Q: What does r2SCAN+rVV10 give for tetragonal SrBeSiO$_{4}$ in I$\bar{4}$?
A: The volume of the conventional unit cell (14 atoms) is 173.5 Å³ and the volume per atom is 12.39 Å³.

Q: What does DFT-r2SCAN give for SnP in I4mm?
A: The volume of the conventional unit cell is 89.60 Å³, the number of atoms in the cell is 4 and the volume per atom is 22.40 Å³.

Task: estimate the DFT (LDA) result for tetragonal Ca$_{3}$LaFe$_{4}$C$_{4}$ in I4mm.
Answer: volume of the conventional unit cell (24 atoms) 373.0 Å³

Task: estimate the DFT-r2SCAN result for tetragonal Pd$_{5}$Zn in P4/mmm.
Answer: volume of the conventional unit cell 87.95 Å³, number of atoms in the cell 6 and volume per atom 14.66 Å³

Q: What does DFT-PBEsol give for trigonal Ca$_{2}$NH in P$\bar{3}$m1?
A: The volume of the conventional unit cell (Z = 1) is 62.98 Å³.

Q: What does DFT-r2SCAN give for rhombohedral Er$_{2}$GeS in R$\bar{3}$m?
A: The volume of the conventional unit cell (hexagonal axes) is 271.6 Å³ and the number of formula units Z is 3.

Q: What does DFT-r2SCAN give for tetragonal GdMnBi$_{2}$ in P4/nmm?
A: The volume of the conventional unit cell is 213.7 Å³ and the number of formula units Z is 2.

Q: What does DFT-PBEsol give for CsCl-type MgO?
A: The volume of the conventional unit cell is 18.26 Å³, the number of atoms in the cell is 2 and the volume per atom is 9.132 Å³.

Q: What does PET-OMAD-S (machine-learned potential) give for MgYScIn in F-43m?
A: The volume of the conventional unit cell (Z = 4) is 379.3 Å³.

Task: estimate the DFT-PBEsol result for In4NP3 in Cm.
Answer: volume of the conventional unit cell (Z = 2) 361.1 Å³

Task: estimate the DFT-r2SCAN result for chalcopyrite ZnSnAs2 in I-42d.
Answer: volume of the conventional unit cell 404.6 Å³ and number of atoms in the cell 16

Task: estimate the r2SCAN+rVV10 result for monoclinic Sn$_{2}$TeS in Pm.
Answer: volume of the conventional unit cell 115.2 Å³ and number of atoms in the cell 4